First-principles data

Q: What does r2SCAN give for CaRh3Ga2 (space group P6/mmm)?
A: The electronic density of states at the Fermi level N(E$_F$) is 0.50 per eV per atom.

Task: estimate the SevenNet-0 (machine-learned potential) result for Ge2 Pb2 S1 Te3 (space group R3m).
Answer: lowest optical phonon frequency at Γ (imaginary shown as negative) -43.36 1/cm

Task: estimate the r2SCAN+rVV10 result for R$\bar{3}$m NaYS$_2$(0001) with a P2$_1$/m PbTi$_3$O$_7$(001) overlayer.
Answer: separation work 0.961 J/m², d$_{min}$ (film–substrate) 2.31 Å and interfacial dipole 2.28 eV

Task: estimate the r2SCAN+rVV10 result for Br6 Hg2 Li1 Tl1 (space group C2/c).
Answer: centroid of the occupied Br 4p PDOS (E$_{VBM}$ = 0) -1.89 eV

Q: What does r2SCAN give for BaLu2O4 (space group Cmcm)?
A: The ΔE(VB1–VB2) is 0.00 eV.

Task: estimate the r2SCAN shifted to the HSE06 gap result for ZrF4 (space group P21/c).
Answer: refractive index n (λ → ∞) 1.61, electronic contribution to the dielectric constant 2.58, refractive index at 589 nm 1.62, birefringence in the long-wavelength limit 0.019, 589 nm birefringence 0.020 and Abbe number (ν$_d$) 74
Measurements on ZrF4 (monoclinic, C2/c) find a refractive index of 1.59 (at 589 nm).

Q: What does r2SCAN give for C1 Ca1 K3 O7 P1 (space group P2$_1$/m)?
A: The electron effective mass m$_n$* (density of states) is 0.63 m0, the N$_C$ (300 K) is 1.2e+19 cm^-3, the energy separation between the two lowest conduction bands is 1.22 eV, the effective mass of a hole (m*$_h$) is 22 m0, the hole DOS effective mass is 23 m0 and the effective DOS N$_v$ (T = 300 K) is 2.7e+21 cm^-3.

Q: What does r2SCAN+rVV10 give for Ge1 S1 Se1 (space group P2$_1$/c) (evaluated at temperature T = 300 K)?
A: The phononic part of the thermal conductivity is 2.5 W/mK, the lattice thermal conductivity without isotope scattering is 2.6 W/mK, the lattice thermal conductivity of a polycrystal with 100 nm grains is 1.8 W/mK, the lattice thermal diffusivity α$_L$ is 1.7 mm²/s, the heat capacity at constant volume (C$_v$) is 1.46 MJ/(m³ K) and the specific-heat-weighted anharmonic phonon linewidth in percent of frequency is 1.1.